* orthorhombic CZGeS [No. 42]: DFT-PBEsol volume of the unit cell (32 atoms) 582.3 Å³, volume per atom 18.20 Å³
* cubic Hf-Ga-Ir compound HfGaIr₂ [No. 225]: DFT-PBEsol unit cell volume 248.5 Å³, number of atoms in the cell 16
* MgZnO2 [Pmn21]: rigid-ion Morse (force field) unit cell volume 94.75 Å³, number of atoms in the cell 8
* orthorhombic thulium nickel carbide Tm₄Ni₂C₅ [No. 25]: DFT-r2SCAN conventional cell volume (11 atoms) 147.4 Å³, volume per atom 13.40 Å³
* SrGeP2O8 [C2/m]: LAK unit cell volume (Z = 2) 295.6 Å³
* monoclinic NaVP₂S₇ [No. 5]: PET-OMat-S (machine-learned potential) volume of the conventional unit cell (22 atoms) 581.5 Å³
* tetragonal ordered Ba₀.₅Sr₀.₅GaAl [No. 99]: DFT-HSE06 unit-cell volume (6 atoms) 160.1 Å³, volume per atom 26.68 Å³
* cubic strontium calcium sulfide SrCa₃S₄ [No. 221]: DFT-PBEsol volume of the unit cell 188.6 Å³, number of formula units Z 1, volume per atom 23.58 Å³
* tetragonal Hf-Ag compound HfAg₅ [No. 123]: r2SCAN+SOC volume of the conventional unit cell 107.6 Å³, number of atoms in the cell 6
* orthorhombic magnesium chromate(VI) [No. 63]: DFT-r2SCAN unit cell volume 289.5 Å³, number of atoms in the cell 24, volume per atom 12.06 Å³
* BaAl2Si2 [P-3m1]: DFT-PBEsol volume of the conventional unit cell 118.0 Å³, number of formula units Z 1, volume per atom 23.61 Å³
* monoclinic K₄Sn₄As₂SbP [No. 8]: PET-OMat-S (machine-learned potential) cell volume V 803.0 Å³, number of formula units Z 2